crystal  symmetry  case  method  remark  result
MgGa2GeN4  I-42m  Ga on Mg's site  HSE06 hybrid DFT  -  donor level (0/+) above E$_{v}$ 3.39 eV; donor level (0/+) below E$_{c}$ 0.03 eV
bixbyite In2O3  Ia-3  F on O's site next to a vacancy of In  r2SCAN meta-GGA  the host may rearrange around F_O–v_In(+1)  transition level (2-/+) above E$_{v}$ 1.02 eV
Mg$_{2}$HfO$_{4}$  No. 12  aluminum at the magnesium position  r²SCAN with HSE06 band edges  further charges may be stable  donor level (0/+) above E$_{v}$ 4.93 eV; donor level (0/+) below E$_{c}$ 0.55 eV
GaAl4Sb5  Imm2  interstitial Sb  r²SCAN+rVV10 with HSE06 band edges  -  donor level (0/+) above E$_{v}$ 0.62 eV; donor level (0/+) below E$_{c}$ 0.98 eV; acceptor level (-/0) above E$_{v}$ 0.80 eV; acceptor level (-/0) below E$_{c}$ 0.80 eV
CaYCuTeSe2  Cmcm  Se vacancy  HSE06 hybrid DFT  further charges may be stable  double donor level (+/2+) above E$_{v}$ 0.56 eV; double donor level (+/2+) below E$_{c}$ 0.91 eV; donor level (0/+) above E$_{v}$ 0.70 eV; donor level (0/+) below E$_{c}$ 0.77 eV
Mg$_{6}$TiO$_{8}$  No. 225  aluminum at the titanium position  HSE06 hybrid DFT  further charges may be stable  acceptor level (-/0) above E$_{v}$ 0.77 eV; acceptor level (-/0) below E$_{c}$ 4.70 eV
Y4Hf3O12  P-1  Al on Hf's site, site 2i at 0.49 0.99 0.75  r²SCAN with HSE06 band edges  further charges may be stable  acceptor level (-/0) above E$_{v}$ 1.34 eV; acceptor level (-/0) below E$_{c}$ 4.78 eV
AgBi$_{2}$Se$_{3}$Cl  No. 11  hydrogen interstitial defect  r²SCAN+rVV10 with HSE06 band edges  -  transition level (-/+) above E$_{v}$ 0.79 eV; transition level (-/+) below E$_{c}$ 0.31 eV
La$_{2}$SnS$_{5}$  No. 55  nitrogen at the sulfur position, Wyckoff position 4g (0.19, 0.07, 0)  r²SCAN with HSE06 band edges  -  donor level (0/+) above E$_{v}$ 0.59 eV; donor level (0/+) below E$_{c}$ 0.01 eV
ErMoO$_{4}$Cl  No. 12  interstitial oxygen  r²SCAN with HSE06 band edges  4f levels left out  double donor level (+/2+) above E$_{v}$ 0.52 eV; double donor level (+/2+) below E$_{c}$ 3.24 eV; donor level (0/+) above E$_{v}$ 0.87 eV; donor level (0/+) below E$_{c}$ 2.89 eV; double acceptor level (2-/-) above E$_{v}$ 2.00 eV; double acceptor level (2-/-) below E$_{c}$ 1.75 eV
Ca2Ge  Fm-3m  B on Ge's site  r²SCAN with HSE06 band edges  -  donor level (0/+) above E$_{v}$ 0.47 eV; donor level (0/+) below E$_{c}$ 0.56 eV; acceptor level (-/0) above E$_{v}$ 0.93 eV; acceptor level (-/0) below E$_{c}$ 0.10 eV
Bi$_{6}$Ti$_{3}$TeO$_{18}$  No. 1  aluminum at the titanium position, Wyckoff site 1a, x = 0.19, y = 0.05, z = 0.42  DD-RSH-CAM  further charges may be stable  transition level (-/+) above E$_{v}$ 1.26 eV; transition level (-/+) below E$_{c}$ 3.15 eV
kesterite Ag$_{2}$ZnSnTe$_{4}$  -  zinc on the silver site, Wyckoff site 2a, x = 0, y = 0, z = 0  HSE06 hybrid DFT  -  donor level (0/+) above E$_{v}$ 0.87 eV; donor level (0/+) below E$_{c}$ 0.01 eV
Mg3TeO6  R3  interstitial Te  r²SCAN with HSE06 band edges  further charges may be stable  transition level (3+/4+) above E$_{v}$ 2.41 eV; transition level (3+/4+) below E$_{c}$ 2.63 eV; triple donor level (2+/3+) above E$_{v}$ 3.48 eV; triple donor level (2+/3+) below E$_{c}$ 1.56 eV
ordered Mg$_{0.5}$Zn$_{0.5}$Se  No. 31  selenium on the zinc site  HSE06 hybrid DFT  -  double donor level (+/2+) above E$_{v}$ 0.34 eV; double donor level (+/2+) below E$_{c}$ 2.64 eV; donor level (0/+) above E$_{v}$ 0.74 eV; donor level (0/+) below E$_{c}$ 2.24 eV; acceptor level (-/0) above E$_{v}$ 2.13 eV; acceptor level (-/0) below E$_{c}$ 0.85 eV
Dy$_{3}$CuGeSe$_{7}$  No. 173  dysprosium on the copper site  r²SCAN with HSE06 band edges  further charges may be stable; 4f levels left out  transition level (0/2+) above E$_{v}$ 1.84 eV; transition level (0/2+) below E$_{c}$ 0.19 eV